According to DFT-PBEsol, cubic RhPb2 [Fm-3m, no. 225] has a lowest q = 0 optical phonon frequency ν_opt (minus sign if imaginary) of 101.9 cm⁻¹.
At the SevenNet-l3i5 (machine-learned potential) level, tetragonal MgRuO4 [I4_1/amd, no. 141] shows a lowest q = 0 optical phonon frequency ν_opt (minus sign if imaginary) of -181.2 cm⁻¹.
According to PET-OMAD-S (machine-learned potential), monoclinic AgBiO3 [C2/m, no. 12] has a lowest q = 0 optical phonon frequency ν_opt (minus sign if imaginary) of 60.13 cm⁻¹.
At the MACE-MPA-0 (machine-learned potential) level, tetragonal ordered Ba2.5Ca0.5Mg2 [P4/mmm, no. 123] shows a lowest q = 0 optical phonon frequency ν_opt (minus sign if imaginary) of 30.12 cm⁻¹.
According to GFN1-xTB (tight binding), 2H-NbS2 (+4.5% shear strain between [1-100] and [0001]) has a lowest q = 0 optical phonon frequency ν_opt (minus sign if imaginary) of 32.90 cm⁻¹.
According to r2SCAN+D3(BJ), rhombohedral CaZnAsCl [R-3m, no. 166] has a lowest q = 0 optical phonon frequency ν_opt (minus sign if imaginary) of 42.85 cm⁻¹.
According to DFT-PBEsol, orthorhombic VPt [Cmmm, no. 65] has a lowest q = 0 optical phonon frequency ν_opt (minus sign if imaginary) of -79.38 cm⁻¹.
At the DFT-PBEsol level, cubic MnRhCoSi [F-43m, no. 216] shows a lowest q = 0 optical phonon frequency ν_opt (minus sign if imaginary) of 226.8 cm⁻¹.
At the DFT-PBEsol level, Co2RhNi3Mg6 [Immm] (+2% biaxial strain in the (001) plane) shows a lowest q = 0 optical phonon frequency ν_opt (minus sign if imaginary) of 64.19 cm⁻¹.
According to rVV10, LuGaTe3 [Cmc21] (on the lattice of ScGaTe3) has a lowest q = 0 optical phonon frequency ν_opt (minus sign if imaginary) of 27.39 cm⁻¹.
At the DFT-PBEsol level, rutile SnO2 (at 4.5 GPa) shows a lowest q = 0 optical phonon frequency ν_opt (minus sign if imaginary) of 83.48 cm⁻¹.
At the rVV10 level, monoclinic ordered Ta0.5Nb0.5OBr2I [Cm, no. 8] (-0.8% uniaxial strain along [001]) shows a lowest q = 0 optical phonon frequency ν_opt (minus sign if imaginary) of -91.05 cm⁻¹.
At the DFT-PBEsol level, Hg6ZnS2Se5 [R3m] (+3.38% shear strain between [0001] and [1-100]) shows a lowest q = 0 optical phonon frequency ν_opt (minus sign if imaginary) of 13.97 cm⁻¹.
According to PET-OMAD-S (machine-learned potential), Ga7P2As5 [R3m] has a lowest q = 0 optical phonon frequency ν_opt (minus sign if imaginary) of 32.84 cm⁻¹, an isotropic average of the lattice thermal conductivity tensor at 300 K of 24.74 W/m-K, a lattice thermal conductivity perpendicular to the c axis at 300 K of 26.72 W/m-K, a lattice thermal conductivity κL along c at 300 K of 20.78 W/m-K and a κl,avg (300 K, no isotope scattering) of 25.14 W/m-K.
At the DFT-PBEsol level, tetragonal MgVPd2 [P4/mmm, no. 123] shows a lowest q = 0 optical phonon frequency ν_opt (minus sign if imaginary) of 108.9 cm⁻¹.
At the DFT-r2SCAN level, tetragonal Ta3W2Mo [P4/mmm, no. 123] shows a lowest q = 0 optical phonon frequency ν_opt (minus sign if imaginary) of 64.79 cm⁻¹.